First-principles data

Compound & Symmetry & Functional & Result \\
\hline
TeSe3 & Im-3m & PBE+D3 & unit cell volume 198.1 Å³; number of atoms in the cell 8; volume per atom 24.76 Å³ \\
WCo₃Si₄ & #146 & HSE06 & unit cell volume (hexagonal axes) 282.6 Å³; number of atoms in the cell 24; volume per atom 11.77 Å³ \\
Bi₂Ir₂O₇ & #227 & MS1 & unit cell volume (Z = 8) 1113 Å³ \\
TlCuZrSe₃ & #63 & PBEsol & unit cell volume (24 atoms) 546.8 Å³; volume per atom 22.79 Å³ \\
Ba₂Fe₂Rh₂BiAs₃ & #5 & r²SCAN+rVV10 & unit cell volume (Z = 2) 432.2 Å³ \\
Bi5SbSe4Te5 & P3m1 & SevenNet-0+D3(BJ) (machine-learned potential) & unit cell volume (15 atoms) 462.5 Å³ \\
SnSiGe2 & P3m1 & PBEsol & unit cell volume 99.47 Å³; number of formula units Z 1; volume per atom 24.87 Å³ \\
K2EuGeSe5 & P21/c & PBE0 & unit cell volume 1079 Å³; number of formula units Z 4; volume per atom 29.96 Å³ \\
AlB₅P₆ & #189 & PBE+D3 & unit cell volume (Z = 1) 205.8 Å³ \\
Al6PAs5 & Pm & PET-OMat-S (machine-learned potential) & unit cell volume 276.9 Å³; number of formula units Z 1 \\
spinel Na₂WO₄ & - & PBE & unit cell volume 788.2 Å³; number of atoms in the cell 56 \\
Rb₂NaPdF₆ & #139 & r²SCAN & unit cell volume (20 atoms) 312.4 Å³; volume per atom 15.62 Å³ \\
Mn₃Si & #221 & r²SCAN & unit cell volume (Z = 1) 49.20 Å³ \\
Tl₄PuCl₇ & #12 & r²SCAN+rVV10 & unit cell volume 731.8 Å³; number of formula units Z 2; volume per atom 30.49 Å³ \\
NaLiTa2O6 & Immm & r²SCAN & unit cell volume 446.4 Å³; number of atoms in the cell 40 \\
rhombohedral Lu6MoO12 & R-3 & r²SCAN & unit cell volume (hexagonal axes, Z = 3) 725.6 Å³ \\